Calculated properties

According to r2SCAN, orthorhombic perovskite bismuth indate [Pna2_1] has an elastic constant (C11) of 200 GPa, an elastic constant (C12) of 97.9 GPa, an elastic constant (C13) of 90.9 GPa, an elastic constant (C22) of 187 GPa, an elastic constant (C23) of 65.6 GPa and an elastic constant (C33) of 111 GPa.

According to perturbation theory (r²SCAN), Te2Se [P2_1/c] (temperature: 300, bands: hse06, carriers: holes, doping: 19) has an electronic permittivity, as AMSET was given it of 13.3.